* Pt1 Si1 Sn1 (R-3m): DFT (PBEsol) unit-cell volume (hexagonal axes) 351.9 Å³, number of formula units Z 6
* Cs1 Gd2 Pt7 (R-3m): r2SCAN meta-GGA unit-cell volume (hexagonal axes) 746.4 Å³, number of atoms in the cell 30
* Cu7 Sb1 (Fm-3m): DFT (PBEsol) unit-cell volume 408.6 Å³, number of formula units Z 4, volume per atom 12.77 Å³
* Al1 Ba1 Sn3 (I4mm): r2SCAN meta-GGA unit-cell volume 297.3 Å³, number of atoms in the cell 10
* Hf1 Pd2 Pt1 (P4/mmm): DFT-LDA unit-cell volume (Z = 1) 60.78 Å³
* Al7 Cd1 Sr2 (P-4m2): r2SCAN meta-GGA unit-cell volume (Z = 1) 225.4 Å³
* AlGaSe2 (Cm): HSE06+D3(BJ) unit-cell volume 570.3 Å³, number of formula units Z 6
* Ba1 Cr1 O6 Sr1 Ta1 (F-43m): DFT (PBEsol) (remark: not the ground state) unit-cell volume (40 atoms) 497.3 Å³